* MgIn12Sn6 in R-3: r2SCAN ΔHf 0.1 eV/atom
* LiBaCu4V3O13 in No. 11: r2SCAN+U ΔHf -2.0 eV/atom
* TiRuCN in No. 25: HSE06 (remark: doubtful: it includes the strain energy of another functional's geometry) ΔHf -0.2 eV/atom
* disodium trisilicate in No. 14: r2SCAN ΔHf -2.8 eV/atom